Computed values

TaCuGa$_2$ (space group #123) was studied in PBEsol, where its unit cell volume equals 57.64 Å³, its number of atoms in the cell equals 4 and its volume per atom equals 14.41 Å³.
LiIn3AlSnSb3 (space group Cm) was studied in r²SCAN, where its unit cell volume (18 atoms) equals 553.0 Å³.
HgAl$_5$ (space group #187) was studied in PBEsol, where its unit cell volume (6 atoms) equals 105.9 Å³ and its volume per atom equals 17.65 Å³.
InAlAsSb (space group #160) was studied in MACE-MPA-0 (machine-learned potential), where its unit cell volume (hexagonal axes) equals 283.2 Å³ and its number of atoms in the cell equals 12.
Within PBEsol, Ru2CoPtNi2 (space group P4mm) is found to have a unit cell volume of 72.95 Å³ and a number of formula units Z of 1.
SnCd$_2$Zn$_2$Te$_5$ (space group #160) was studied in PBEsol, where its unit cell volume (hexagonal axes, Z = 3) equals 997.0 Å³.
SrMnO$_4$ (space group #14) was studied in r2SCAN+U, where its unit cell volume equals 341.5 Å³ and its number of formula units Z equals 4.
MoIrPt$_8$ (space group #83) was studied in MACE-MPA-0 (machine-learned potential), where its unit cell volume equals 153.9 Å³ and its number of formula units Z equals 1.
Within PBEsol, Fr$_3$KCl$_4$ (space group #65) is found to have a unit cell volume (Z = 2) of 646.2 Å³.
Na2W2O7 (space group Cmce) was studied in PBE+U, where its unit cell volume equals 1335 Å³ and its number of formula units Z equals 8.
BiNi$_7$O$_{12}$ (space group #8) was studied in PBE+U, where its unit cell volume (40 atoms) equals 394.4 Å³ and its volume per atom equals 9.860 Å³.
Within r2SCAN+rVV10, Cs$_2$HfS$_3$ (space group #63) is found to have a unit cell volume of 786.0 Å³, a number of atoms in the cell of 24 and a volume per atom of 32.75 Å³.
Mg$_2$Hg$_2$TeSe$_3$ (space group #160) was studied in PBEsol, where its unit cell volume (hexagonal axes) equals 697.9 Å³ and its number of formula units Z equals 3.
Within r²SCAN, TaV$_3$C$_2$ (space group #74) is found to have a unit cell volume (Z = 4) of 283.2 Å³.
Within WC, CsO3Cl (space group R3m) is found to have a unit cell volume (hexagonal axes, 15 atoms) of 281.3 Å³.
Within r2SCAN+rVV10, TiSnS$_4$ (space group #10) is found to have a unit cell volume of 128.5 Å³ and a number of formula units Z of 1.
Within r2SCAN+rVV10, Y$_6$Bi$_3$TeSe$_2$ (space group #12) is found to have a unit cell volume (24 atoms) of 676.8 Å³.
delafossite CuInO2 (space group R-3m) was studied in revPBE+D3(BJ), where its unit cell volume (hexagonal axes, 12 atoms) equals 165.0 Å³.
ZrGeTe$_3$ (space group #148) was studied in r²SCAN, where its unit cell volume (hexagonal axes, 30 atoms) equals 937.2 Å³.
Within SevenNet-0 (machine-learned potential), A-type Nd$_2$O$_3$ is found to have a unit cell volume of 78.41 Å³ and a number of formula units Z of 1.
GeBiSbSe$_4$ (space group #119) was studied in PBEsol, where its unit cell volume (14 atoms) equals 368.1 Å³ and its volume per atom equals 26.29 Å³.
Within PET-OMAD-S (machine-learned potential), HfHgTe$_2$ (space group #166) is found to have a unit cell volume (hexagonal axes, 12 atoms) of 405.6 Å³.
TaNb$_4$Se$_2$S$_2$ (space group #12) was studied in r²SCAN, where its unit cell volume equals 324.3 Å³ and its number of atoms in the cell equals 18.
NbWB (space group #63) was studied in SevenNet-l3i5 (machine-learned potential), where its unit cell volume (12 atoms) equals 156.2 Å³ and its volume per atom equals 13.02 Å³.